NaInBr4 in P212121 by r2SCAN+rVV10 -> phonon free energy at 50 K 17 meV per atom, phonon free energy at 100 K 8 meV per atom, phonon free energy at 200 K -24 meV per atom, phonon free energy at 298 K -68 meV per atom, phonon free energy at 600 K -247 meV per atom, phonon free energy at 1000 K -544 meV per atom
PtS2 in R-3m by r2SCAN+rVV10 -> phonon free energy at 50 K 46 meV per atom, phonon free energy at 100 K 44 meV per atom, phonon free energy at 200 K 31 meV per atom, phonon free energy at 298 K 10 meV per atom, phonon free energy at 600 K -97 meV per atom, phonon free energy at 1000 K -297 meV per atom
Ba4PbCl10 in R-3m by r2SCAN+rVV10 -> phonon free energy at 50 K 22 meV per atom, phonon free energy at 100 K 15 meV per atom, phonon free energy at 200 K -11 meV per atom, phonon free energy at 298 K -48 meV per atom, phonon free energy at 600 K -207 meV per atom, phonon free energy at 1000 K -478 meV per atom
CuCd2GaSe4 in I-42m by r2SCAN+rVV10 -> phonon free energy at 50 K 25 meV per atom, phonon free energy at 100 K 19 meV per atom, phonon free energy at 200 K -6 meV per atom, phonon free energy at 298 K -42 meV per atom, phonon free energy at 600 K -196 meV per atom, phonon free energy at 1000 K -460 meV per atom
GeSi7 in P-43m by r2SCAN -> phonon free energy at 50 K 59 meV per atom, phonon free energy at 100 K 58 meV per atom, phonon free energy at 200 K 49 meV per atom, phonon free energy at 298 K 32 meV per atom, phonon free energy at 600 K -58 meV per atom, phonon free energy at 1000 K -233 meV per atom
NiB in Cmcm by r2SCAN -> phonon free energy at 50 K 72 meV per atom, phonon free energy at 100 K 71 meV per atom, phonon free energy at 200 K 64 meV per atom, phonon free energy at 298 K 49 meV per atom, phonon free energy at 600 K -29 meV per atom, phonon free energy at 1000 K -188 meV per atom
argentojarosite (AgFe3(SO4)2(OH)6) by r2SCAN+U -> phonon free energy at 50 K 134 meV per atom, phonon free energy at 100 K 132 meV per atom, phonon free energy at 200 K 124 meV per atom, phonon free energy at 298 K 111 meV per atom, phonon free energy at 600 K 40 meV per atom, phonon free energy at 1000 K -101 meV per atom
Sr2ScAlO5 in Ima2 by r2SCAN -> phonon free energy at 50 K 63 meV per atom, phonon free energy at 100 K 61 meV per atom, phonon free energy at 200 K 51 meV per atom, phonon free energy at 298 K 33 meV per atom, phonon free energy at 600 K -59 meV per atom, phonon free energy at 1000 K -237 meV per atom
CuGeF6 in P-1 by r2SCAN -> phonon free energy at 50 K 58 meV per atom, phonon free energy at 100 K 57 meV per atom, phonon free energy at 200 K 46 meV per atom, phonon free energy at 298 K 27 meV per atom, phonon free energy at 600 K -68 meV per atom, phonon free energy at 1000 K -251 meV per atom
MnAlSi in I4mm by r2SCAN -> phonon free energy at 50 K 60 meV per atom, phonon free energy at 100 K 59 meV per atom, phonon free energy at 200 K 52 meV per atom, phonon free energy at 298 K 38 meV per atom, phonon free energy at 600 K -45 meV per atom, phonon free energy at 1000 K -211 meV per atom
SrMoF6 in P-1 by r2SCAN+U -> phonon free energy at 50 K 49 meV per atom, phonon free energy at 100 K 46 meV per atom, phonon free energy at 200 K 32 meV per atom, phonon free energy at 298 K 8 meV per atom, phonon free energy at 600 K -104 meV per atom, phonon free energy at 1000 K -309 meV per atom
Ba3Mn2IrO9 in R-3m by r2SCAN+U -> phonon free energy at 50 K 57 meV per atom, phonon free energy at 100 K 55 meV per atom, phonon free energy at 200 K 44 meV per atom, phonon free energy at 298 K 24 meV per atom, phonon free energy at 600 K -74 meV per atom, phonon free energy at 1000 K -260 meV per atom
Lu(OH)2Cl in P21/m by r2SCAN+rVV10 -> phonon free energy at 50 K 139 meV per atom, phonon free energy at 100 K 138 meV per atom, phonon free energy at 200 K 129 meV per atom, phonon free energy at 298 K 114 meV per atom, phonon free energy at 600 K 36 meV per atom, phonon free energy at 1000 K -116 meV per atom
Na2TiO3 in C2/c by r2SCAN -> phonon free energy at 50 K 64 meV per atom, phonon free energy at 100 K 63 meV per atom, phonon free energy at 200 K 54 meV per atom, phonon free energy at 298 K 38 meV per atom, phonon free energy at 600 K -48 meV per atom, phonon free energy at 1000 K -218 meV per atom
ZrVP in Pnma by r2SCAN -> phonon free energy at 50 K 48 meV per atom, phonon free energy at 100 K 47 meV per atom, phonon free energy at 200 K 37 meV per atom, phonon free energy at 298 K 17 meV per atom, phonon free energy at 600 K -82 meV per atom, phonon free energy at 1000 K -271 meV per atom
YN in P63/mmc by r2SCAN -> phonon free energy at 50 K 58 meV per atom, phonon free energy at 100 K 56 meV per atom, phonon free energy at 200 K 47 meV per atom, phonon free energy at 298 K 29 meV per atom, phonon free energy at 600 K -62 meV per atom, phonon free energy at 1000 K -241 meV per atom